formula, symmetry, system, method, remark, result
BaLa₂NbN₄, Cmcm, -, r²SCAN, -, bulk modulus 103 GPa
Zr3C2S, P63/mmc, "(10-11) surface, ending in S (out of CS) over Zr (out of 3 Zr), Zr, C (out of CS), Zr, C, CS and 3 Zr", r²SCAN, -, electron work function 3.5 eV
C₄₆H₂₆Cl₆, P-1, -, r²SCAN, -, r²SCAN energy gap without spin-orbit interaction 0.25 eV
amorphous Ge45Sb17Se28Te10, -, -, r2SCAN+rVV10, a learned potential made the glass; its conductivities tend to be high, k_min(300 K) in the Cahill-Pohl model 0.36 W/m-K; Cahill-Pohl minimum thermal conductivity at high temperature 0.37 W/m-K; longitudinal sound velocity 2.88 km/s; transverse elastic wave velocity 1.62 km/s
BaLaON, Pca2₁, -, r²SCAN, -, highest polar LO phonon frequency 525 cm^-1
Ni₄Pt₅, I4/mmm, -, r²SCAN, -, worst-axis ρ0λ 9.95 ×10⁻¹⁶ Ω m²; transport spin polarization Pt 34 %
SbO(AsO₄), P2₁2₁2₁, molybdenum-for-arsenic substitution (MoAs), r2SCAN with HSE06 band edges, further charges may be stable, unpaired electron count at charge +1 0.00; unpaired electron count at charge 0 1
Cs₂AgCrBr₆, Fm-3m, -, r2SCAN+U+rVV10, -, principal EFG component Vzz at the Cs site -0.006 ×10²¹ V/m²; Cs-site field-gradient asymmetry parameter 0.00; Cs quadrupolar coupling magnitude 0.0005 MHz; highest pure quadrupole resonance frequency of cesium 0.0001 MHz; principal EFG component Vzz at the Ag site 0.27 ×10²¹ V/m²; Ag-site field-gradient asymmetry parameter 0.00